Within DFT (r2SCAN), PdScZn (space group Cmcm) is found to have a density of electronic states at εF of 0.53 per eV per atom.